First-principles data

r²SCAN gives Au7Pt2 [P-62m] a N(E_F) of 0.36 per eV per atom. r2SCAN+rVV10 gives the (0001) surface plane of MoN4Si2 [P6_3/mmc] an E_vac − E_VBM of 5.40 eV. r²SCAN predicts that a neutral V_Ni center in delta-Ni3Sb (Wyckoff position 2a at (0.25, 0.25, 0.18), Ni-rich limit) has a defect formation enthalpy ΔH_f of 0.18 eV. r²SCAN gives O3-type NaS2V a N(E_F) of 0.15 per eV per atom. MACE-MPA-0 (machine-learned potential) predicts that Cd3ClI2P [Pm] has a lowest optical phonon frequency at Γ (imaginary shown as negative) of 29.44 cm^-1. r²SCAN gives NaS2Tb [R-3m] an average volume of sodium atoms by Bader partitioning of 9.4 Å^3, an average volume of terbium atoms by Bader partitioning of 16.0 Å^3 and an average volume of sulfur atoms by Bader partitioning of 33.0 Å^3. r²SCAN predicts that Ce2Na3PbS6 [C2/m] has a saturation magnetisation μ_0M_s of 0.040 T and an electron spin polarisation at ε_F of 100 %. DFT-LDA predicts that the (10-10) surface plane of InMg3 [P6_3/mmc] has a γ_surf of 0.68 J/m^2. HSE gives C54-TiSi2(010)/Si(001) interface with Sb substituted for Si (1.35 × 10¹⁴ atoms per square centimeter) (remark: an idealized interface; the same calculation in r2SCAN failed its lab check) a Schottky barrier height for electrons of 0.26 eV and a Schottky barrier height for holes of 0.89 eV. r2SCAN+SOC predicts that negative charge carriers (e⁻) in F6MgPt [R-3] (remark: The electrons are so heavy that they may hop rather than move in bands, which the calculation assumes) has a Seebeck coefficient (1e+18 cm⁻³ doping, 900 K) of -863 μV K⁻¹, a Seebeck coefficient (1e+19 cm⁻³ doping, 900 K) of -665 μV K⁻¹, a Seebeck coefficient (1e+20 cm⁻³ doping, 900 K) of -466 μV K⁻¹ and a Seebeck coefficient (1e+21 cm⁻³ doping, 900 K) of -267 μV K⁻¹. HSE gives Ga2HgP4Si [Pmn2_1] (temperature: 300, grain: 50) a lattice thermal conductivity along the most conductive direction at 300 K from the Boltzmann transport equation with HSE06 of 13.54 W m⁻¹ K⁻¹, an isotropic average of κ_l at 300 K in the absence of isotopic disorder (HSE06 Boltzmann transport calculation) of 12.20 W m⁻¹ K⁻¹, a 4ph share of the total scattering rate of heat-carrying phonons at 300 K (HSE06 phonon BTE) of 10.4 %, a mean free path above which phonons carry half of the heat at 300 K (Boltzmann transport, HSE06) of 553.7 nm, an aa component of the lattice thermal conductivity tensor at 300 K (phonon Boltzmann equation, DFT-HSE06) of 13.54 W m⁻¹ K⁻¹ and a BTE-calculated LTC along the b axis at 300 K using HSE06 of 10.17 W m⁻¹ K⁻¹. r²SCAN gives B3CrMn [Cmcm] a N(E_F) of 0.34 per eV per atom. r²SCAN gives CaPd2P2 [P4/nmm] a reflectivity (450 nm) of 32 %, a reflectivity (550 nm) of 56 %, a reflectivity (633 nm) of 66 % and a reflectivity (650 nm) of 68 %. HSE predicts that a Sb_Se center in CsSe3Te [P2_1/c] (Wyckoff position 4e at (0.45, 0.2, 0.58)) has a (+/0) charge transition level above the VBM of 0.26 eV, a (+/0) charge transition level below the CBM of 1.05 eV, a (0/-) charge transition level above the VBM of 0.37 eV and a (0/-) charge transition level below the CBM of 0.93 eV. r²SCAN predicts that Cr4Ga3N3Y2 [C2/c] has a V_zz(Y) of -2.31 ×10²¹ V/m² and an Y-site field-gradient asymmetry parameter of 0.37. HSE06+BSE gives PtN2O2 [R-3m] (at 1 GPa) a photon energy of the first optically allowed exciton resonance of 3.296 eV and a refractive index at 589 nm including excitonic effects of 2.436. HISS+SOC gives KrF3 [P21/c] a calculated bandgap of 5.15 eV. r²SCAN gives As2B5P2Sb [R3m] a formation energy from the elements of -0.08 eV/atom. PET-OMAD-S (machine-learned potential) predicts that ordered Sn0.5Ge0.5S [R-3m] has a C44 of 51.93 GPa, a polycrystalline Poisson's ratio ν (Hill average) of 0.301, a polycrystalline longitudinal sound velocity of 4.501 km s⁻¹, a v_t (polycrystal) of 2.402 km s⁻¹ and a Debye temperature derived from elastic moduli of 288.6 K. r²SCAN predicts that GaPtZn2 [C2/m] has a d_NN(Pt–Zn) of 2.49 Å and a d_NN(Pt–Ga) of 2.57 Å. r²SCAN predicts that AuPtSn4 [P4/mmm] has a resistivity ρ at 300 K of 21.9 μΩ cm. r2SCAN+U predicts that CuF6Fe [R-3] (T = 300 K) has a phonon frequency below which 50% of the heat is carried for a grain size of 100 nm of 97 cm^-1 and a phonon frequency below which 90% of the heat is carried for a grain size of 100 nm of 307 cm^-1. r²SCAN predicts that Mn2RhS4 [P4122] has a volume of 18.3 Å³ per atom. r²SCAN predicts that TcP3 [Pnma] has a highest polar LO phonon frequency of 511 cm^-1.